Simulation summary

Q: What does r2SCAN+U give for perovskite GdTiO3?
A: The phonon entropy Sph(50 K) is 6.5 J/(mol K), the phonon entropy Sph(100 K) is 24.5 J/(mol K), the phonon entropy Sph(200 K) is 65.5 J/(mol K), the phonon entropy Sph(298 K) is 102.0 J/(mol K), the phonon entropy Sph(600 K) is 178.5 J/(mol K) and the phonon entropy Sph(1000 K) is 240.0 J/(mol K).

Q: What does r2SCAN give for PdSn [Pnma]?
A: The phonon entropy Sph(50 K) is 10.6 J/(mol K), the phonon entropy Sph(100 K) is 31.6 J/(mol K), the phonon entropy Sph(200 K) is 61.4 J/(mol K), the phonon entropy Sph(298 K) is 80.2 J/(mol K), the phonon entropy Sph(600 K) is 114.6 J/(mol K) and the phonon entropy Sph(1000 K) is 140.0 J/(mol K).

Task: estimate the r2SCAN result for orthorhombic Sr2AgF8 [Immm, no. 71].
Answer: phonon entropy Sph(50 K) 26 J/(mol K), phonon entropy Sph(100 K) 91 J/(mol K), phonon entropy Sph(200 K) 214 J/(mol K), phonon entropy Sph(298 K) 306 J/(mol K), phonon entropy Sph(600 K) 484 J/(mol K) and phonon entropy Sph(1000 K) 622 J/(mol K)

Task: estimate the r2SCAN result for orthorhombic BaCuF4 [Cmc2_1, no. 36].
Answer: phonon entropy Sph(50 K) 18.0 J/(mol K), phonon entropy Sph(100 K) 57.0 J/(mol K), phonon entropy Sph(200 K) 126.0 J/(mol K), phonon entropy Sph(298 K) 176.4 J/(mol K), phonon entropy Sph(600 K) 274.8 J/(mol K) and phonon entropy Sph(1000 K) 349.8 J/(mol K)

Q: What does r2SCAN+rVV10 give for hexagonal CsMgBr3 [P6_3/mmc, no. 194]?
A: The phonon entropy Sph(50 K) is 48.0 J/(mol K), the phonon entropy Sph(100 K) is 105.5 J/(mol K), the phonon entropy Sph(200 K) is 180.0 J/(mol K), the phonon entropy Sph(298 K) is 227.5 J/(mol K), the phonon entropy Sph(600 K) is 313.0 J/(mol K) and the phonon entropy Sph(1000 K) is 376.5 J/(mol K).

Experiment gives Li2BeF4 (R-3) a standard entropy of 31.2 cal/(mol K) (298 K).
Q: What does r2SCAN give for phenakite-type Li2BeF4?
A: The phonon entropy Sph(50 K) is 8.4 J/(mol K), the phonon entropy Sph(100 K) is 30.8 J/(mol K), the phonon entropy Sph(200 K) is 80.5 J/(mol K), the phonon entropy Sph(298 K) is 125.3 J/(mol K), the phonon entropy Sph(600 K) is 226.8 J/(mol K) and the phonon entropy Sph(1000 K) is 310.8 J/(mol K).

Q: What does r2SCAN give for MoNiP8 [P-31c]?
A: The phonon entropy Sph(50 K) is 5 J/(mol K), the phonon entropy Sph(100 K) is 36 J/(mol K), the phonon entropy Sph(200 K) is 124 J/(mol K), the phonon entropy Sph(298 K) is 201 J/(mol K), the phonon entropy Sph(600 K) is 359 J/(mol K) and the phonon entropy Sph(1000 K) is 483 J/(mol K).

Task: estimate the r2SCAN result for tetragonal BaMg2V2O8 [I4_1/acd, no. 142].
Answer: phonon entropy Sph(50 K) 14 J/(mol K), phonon entropy Sph(100 K) 56 J/(mol K), phonon entropy Sph(200 K) 153 J/(mol K), phonon entropy Sph(298 K) 239 J/(mol K), phonon entropy Sph(600 K) 429 J/(mol K) and phonon entropy Sph(1000 K) 584 J/(mol K)

Q: What does r2SCAN give for trigonal Ba5Ir2O9 [P321, no. 150]?
A: The phonon entropy Sph(50 K) is 53 J/(mol K), the phonon entropy Sph(100 K) is 146 J/(mol K), the phonon entropy Sph(200 K) is 307 J/(mol K), the phonon entropy Sph(298 K) is 432 J/(mol K), the phonon entropy Sph(600 K) is 686 J/(mol K) and the phonon entropy Sph(1000 K) is 885 J/(mol K).

Task: estimate the r2SCAN result for hexagonal Cs3Ir2H9 [P6_3/mmc, no. 194].
Answer: phonon entropy Sph(50 K) 80 J/(mol K), phonon entropy Sph(100 K) 154 J/(mol K), phonon entropy Sph(200 K) 244 J/(mol K), phonon entropy Sph(298 K) 309 J/(mol K), phonon entropy Sph(600 K) 463 J/(mol K) and phonon entropy Sph(1000 K) 608 J/(mol K)

Q: What does r2SCAN give for KPdZrF7 [Pnna]?
A: The phonon entropy Sph(50 K) is 29 J/(mol K), the phonon entropy Sph(100 K) is 89 J/(mol K), the phonon entropy Sph(200 K) is 195 J/(mol K), the phonon entropy Sph(298 K) is 275 J/(mol K), the phonon entropy Sph(600 K) is 436 J/(mol K) and the phonon entropy Sph(1000 K) is 560 J/(mol K).

Q: What does r2SCAN+U give for trigonal CoGeTeO6 [P-31c, no. 163]?
A: The phonon entropy Sph(50 K) is 6.3 J/(mol K), the phonon entropy Sph(100 K) is 29.7 J/(mol K), the phonon entropy Sph(200 K) is 88.2 J/(mol K), the phonon entropy Sph(298 K) is 144.0 J/(mol K), the phonon entropy Sph(600 K) is 272.7 J/(mol K) and the phonon entropy Sph(1000 K) is 380.7 J/(mol K).